DFT results

compound & space group & method & remark & result \\
\hline
1L-antimonene/1L-ZrNBr & - & r²SCAN+rVV10 & - & binding energy per unit area 11.33 meV/Å²; d_interlayer 3.696 Å; interface dipole potential step 0.12 eV \\
B2 AlIr & Pm3̄m & DFT-LDA & without LO-TO splitting & highest-frequency Γ mode without LO–TO splitting 295 cm-1 \\